Computed values

| Crystal | Space group | Method | Magnetic moment [μB/formula unit] |
|---|---|---|---|
| Mg<sub>2</sub>Sc<sub>2</sub>Zr<sub>6</sub>C<sub>3</sub>N<sub>7</sub> | Cmmm, orthorhombic | r²SCAN | 0.00 |